Simulation summary

Compound; Symmetry; System; Theory; Result
Mn0.5Co0.5Pt3; Pm-3m; random alloy; DFT (r2SCAN); "energy of mixing 7.8 meV/atom; interaction parameter of mixing Ω_mix 0.125 eV per shared site; net spin magnetization 0.98 Bohr magnetons per atom; ρ_calc 18.09 g/cm³; volume in excess of the Vegard's law prediction 0.1 %"
W31Sn; No. 225; isolated Sn solute atom; DFT (r2SCAN); "dopant heat of solution ΔH_sol 1.79 eV; enthalpy of solution of the dopant at saturation 1.79 eV; impurity relaxation volume Ω_rel 3.5 Å³; E_b (solute–vacancy) 0.87 eV"